According to r2SCAN meta-GGA, orthorhombic LaY2Ir2PtZn3 in Amm2, no. 38 has an elastic modulus c44 of 34.9 GPa, an elastic modulus c55 of 54.4 GPa and an elastic modulus c66 of 46.3 GPa.
At the r2SCAN meta-GGA level, SrPd4Zn2Al in R-3m shows a reflectance at 450 nm of 48 %, a reflectance at 550 nm of 58 %, a reflectance at 633 nm of 66 % and a reflectance at 650 nm of 67 %.
At the r2SCAN meta-GGA level, tetragonal BaAuZn2Ga in I4mm, no. 107 shows a reflectance dip wavelength of 720 nm and a reflectivity at the dip of 61 %.
According to PET-OMAD-S (machine-learned potential), orthorhombic CsPSSe2 in Immm, no. 71 (-0.8% uniaxial strain parallel to [100]) has an energy relative to the unstrained structure of 0.173 meV/atom and an axial stress under uniaxial loading (tensile positive) of -0.235 GPa.
At the r2SCAN meta-GGA level, the (01-12) facet of L11 CoPt shows a work function of 5.26 eV.
According to r2SCAN shifted to the HSE06 gap, orthorhombic CaSn2F11 in Ibam, no. 72 has a static refractive index n(0) of 1.40, an electronic contribution to the dielectric constant of 1.96, a refractive index at 589 nm of 1.41, an optical birefringence (λ → ∞) of 0.061, a birefringence at 589 nm of 0.068 and an Abbe number V_d of 63.
At the r2SCAN+U level, orthorhombic FeAlO3 shows an average Bader charge of Fe of 1.92 e, an average Bader charge of Al of 2.58 e and an average Bader charge of O of -1.50 e.
According to HSE06 hybrid DFT, the (210) facet of antiperovskite potassium auride oxide (KAu-terminated, with K2O beneath, from the bulk band edges) has a surface ionization potential (IP) of 3.25 eV.
According to r2SCAN+rVV10, rhombohedral InGeSe in R-3m, no. 166 (300 K) has a single-grain lattice thermal conductivity κ_l (a axis, 100 nm grain) of 8.2 W/m·K, a lattice thermal conductivity κ_L of an individual 100 nm crystallite along the b axis of 8.2 W/m·K and a κ_L ∥ c (within one 100 nm grain) of 0.86 W/m·K.
At the DFT (PBEsol) level, gallium substituting for zinc (site 3 of 3) in tetragonal SrZn11 in I4_1/amd, no. 141 (1/22 substitution) shows a substitution energy E_sub of 0.10 eV.
According to PBE0, rhombohedral Ca2Ti3O8 in R-3m, no. 166 has a computed bandgap of 4.81 eV.
At the r2SCAN meta-GGA level, orthorhombic Sc3Mg4Al in Immm, no. 71 shows a volume per atom of 22.0 A^3/atom.
In experiments on LaGaO3 (Pnma), the density is 7.208 g/cm³ (perovskite, from unit-cell volume). At the r2SCAN meta-GGA level, orthorhombic perovskite lanthanum gallate shows a crystal density of 7.21 g/cc, a formation energy with respect to competing phases of -16 meV/atom and an energy of cohesion of 6.02 eV atom⁻¹.
At the PET-MAD-S 1.6 (machine-learned potential) level, Ba6Bi3N2 in I4/mmm (+1% uniaxial strain along [110]) shows an energy relative to the unstrained structure of 0.559 meV/atom and an axial stress under uniaxial loading (tensile positive) of 0.475 GPa.
According to PBEsol+DMFT, Fe2AlB2 in Cmmm (+3.6% shear strain between [100] and [001]) has a long-time d-shell moment in the paramagnet (maximum over sites) of 0.671 μB, a maximum short-time (τ = 0) d-shell moment of 1.767 μB and a mass enhancement m*/m of 2.145.
At the r2SCAN+rVV10 with HSE06 band edges level, niobium substituting for tin in chalcopyrite-type zinc tin antimonide shows a zero-phonon transition energy for electron capture by the q = 0 defect of 0.37 eV, a Franck-Condon shift d_FC for capture of an electron by a center of charge 0 of 0.07 eV, an emission peak energy for radiative electron capture in charge state 0 of 0.30 eV and a FWHM at 300 K of the luminescence from electron capture by a centre of charge 0 of 0.14 eV.